Computed values

When Sr(OH)F (Pmn21) is calculated with r²SCAN shifted to the HSE06 gap, the refractive index at long wavelengths is 1.50, the electronic permittivity is 2.25, the refractive index at 589 nm is 1.51, the birefringence at long wavelengths is 0.011, the birefringence at 589 nm is 0.013 and the Abbe number is 71.

When monoclinic NiAgCl2F3 (C2/c) is calculated with r²SCAN+U shifted to the HSE06 gap, the refractive index at long wavelengths is 2.40, the electronic permittivity is 5.77, the refractive index at 589 nm is 2.77, the birefringence at long wavelengths is 1.000, the birefringence at 589 nm is 1.337 and the onset of direct absorption at 1 per μm is 1.64 eV.

When AcBr2F (R3m) is calculated with r²SCAN+rVV10 shifted to the HSE06 gap, the refractive index at long wavelengths is 1.83, the electronic permittivity is 3.35, the refractive index at 589 nm is 1.86, the birefringence at long wavelengths is 0.003, the birefringence at 589 nm is 0.003 and the Abbe number is 38.

We ran r²SCAN+rVV10 shifted to the HSE06 gap on C8H14CaCl2N6O4 (P-1) and found that its refractive index at long wavelengths is 1.69, its electronic permittivity is 2.84, its refractive index at 589 nm is 1.72, its birefringence at long wavelengths is 0.276, its birefringence at 589 nm is 0.308 and its Abbe number is 28.

We ran r²SCAN+U shifted to the HSE06 gap on monoclinic MgCm2VO6 (C2/m) and found that its refractive index at long wavelengths is 2.20, its electronic permittivity is 4.83, its refractive index at 589 nm is 2.26, its birefringence at long wavelengths is 0.100, its birefringence at 589 nm is 0.117 and its onset of direct absorption at 1 per μm is 3.10 eV.

We ran r²SCAN+rVV10 shifted to the HSE06 gap on monoclinic C13H19NO (Cc) and found that its refractive index at long wavelengths is 1.64, its electronic permittivity is 2.69, its refractive index at 589 nm is 1.66, its birefringence at long wavelengths is 0.058, its birefringence at 589 nm is 0.062 and its Abbe number is 51.

We ran r²SCAN shifted to the HSE06 gap on Na5ReO6 (C2/m) and found that its refractive index at long wavelengths is 2.00, its electronic permittivity is 3.98, its refractive index at 589 nm is 2.09, its birefringence at long wavelengths is 0.028, its birefringence at 589 nm is 0.031 and its Abbe number is 14.

When rhombohedral Zn3Cu6As4S12 (R3) is calculated with r²SCAN shifted to the HSE06 gap, the refractive index at long wavelengths is 2.95, the electronic permittivity is 8.69, the refractive index at 589 nm is 3.59, the birefringence at long wavelengths is 0.048, the birefringence at 589 nm is 0.120 and the onset of direct absorption at 1 per μm is 1.76 eV.

When monoclinic FrAsSe3 (P2_1) is calculated with r²SCAN+rVV10 shifted to the HSE06 gap, the refractive index at long wavelengths is 2.47, the electronic permittivity is 6.08, the refractive index at 589 nm is 2.93, the birefringence at long wavelengths is 0.325, the birefringence at 589 nm is 0.686 and the onset of direct absorption at 1 per μm is 2.16 eV.

We ran r²SCAN shifted to the HSE06 gap+SOC on demicheleite-(Cl) (BiSCl) and found that its refractive index at long wavelengths is 2.77, its electronic permittivity is 7.65, its refractive index at 589 nm is 3.12, its birefringence at long wavelengths is 0.272, its birefringence at 589 nm is 0.414 and its onset of direct absorption at 1 per μm is 2.29 eV.

We ran r²SCAN shifted to the HSE06 gap on tetragonal InAgCaF6 (P4_2nm) and found that its refractive index at long wavelengths is 1.49, its electronic permittivity is 2.21, its refractive index at 589 nm is 1.50, its birefringence at long wavelengths is 0.020, its birefringence at 589 nm is 0.020 and its Abbe number is 63.

When Ca3Rh2H12 (P-3m1) is calculated with r²SCAN shifted to the HSE06 gap, the refractive index at long wavelengths is 2.13, the electronic permittivity is 4.54, the refractive index at 589 nm is 2.21, the birefringence at long wavelengths is 0.028, the birefringence at 589 nm is 0.036 and the Abbe number is 19.

When monoclinic Lu2Na2B2TeO10 (P2_1/c) is calculated with r²SCAN shifted to the HSE06 gap, the refractive index at long wavelengths is 1.77, the electronic permittivity is 3.14, the refractive index at 589 nm is 1.79, the birefringence at long wavelengths is 0.016, the birefringence at 589 nm is 0.016 and the Abbe number is 52.

When rhombohedral AuLiF6 (R-3) is calculated with r²SCAN shifted to the HSE06 gap, the refractive index at long wavelengths is 1.78, the electronic permittivity is 3.17, the refractive index at 589 nm is 1.83, the birefringence at long wavelengths is 0.015, the birefringence at 589 nm is 0.017 and the Abbe number is 24.

We ran r²SCAN shifted to the HSE06 gap on monoclinic Na2K4Si6O15 (C2/c) and found that its refractive index at long wavelengths is 1.51, its electronic permittivity is 2.28, its refractive index at 589 nm is 1.52, its birefringence at long wavelengths is 0.017, its birefringence at 589 nm is 0.017 and its Abbe number is 71.

We ran r²SCAN shifted to the HSE06 gap on monoclinic GdVO8Se2 (P2_1/m) and found that its refractive index at long wavelengths is 2.15, its electronic permittivity is 4.61, its refractive index at 589 nm is 2.27, its birefringence at long wavelengths is 0.272, its birefringence at 589 nm is 0.406 and its Abbe number is 9.2.